Task: estimate the GFN1-xTB (tight binding) result for Ga4SbAs3 (P-43m).
Answer: cell volume 202.8 Å³, number of formula units Z 1 and volume per atom 25.35 Å³

Q: What does r²SCAN give for TiGa2O5 (Pnma, no. 62)?
A: The cell volume V (Z = 4) is 328.6 Å³.

Task: estimate the LDA result for A15 IrCr3.
Answer: cell volume V 94.77 Å³ and number of formula units Z 2

Q: What does GGA-PBEsol give for SnFe5 (Cmmm, no. 65)?
A: The conventional cell volume (Z = 2) is 149.0 Å³ and the volume per atom is 12.41 Å³.

Q: What does HSE give for SnO2 (C2/m, no. 12)?
A: The cell volume V is 251.9 Å³ and the number of atoms in the cell is 18.

Q: What does r²SCAN give for PbPt2Co2Ge (P-6m2, no. 187) (remark: doubtful)?
A: The volume of the unit cell is 96.13 Å³ and the number of formula units Z is 1.

Task: estimate the GGA-PBE result for Heusler InTiNi2.
Answer: cell volume 230.1 Å³ and number of formula units Z 4

Q: What does r²SCAN+U+rVV10 give for TiNaBr4 (P2/m, no. 10)?
A: The volume of the unit cell is 169.8 Å³, the number of atoms in the cell is 6 and the volume per atom is 28.30 Å³.